ZnSrPF [P4/nmm, No. 129]; AMSET without the carriers' screening of phonons (r2SCAN's bands fitted to HSE06's, with spin-orbit coupling); mobility of holes at 600 K by AMSET 9 cm²/(V s); peak power factor with holes at 600 K by AMSET 17.1 μW/(cm K²); Seebeck coefficient with 10¹⁹ holes per cm³ at 600 K by AMSET 486 μV/K; peak figure of merit with holes at 600 K for an assumed lattice 0.65; mobility of holes at 600 K by AMSET along the second-best axis 13 cm²/(V s); rate at which polar phonons scatter holes in the pure crystal at 600 K 312.4 per ps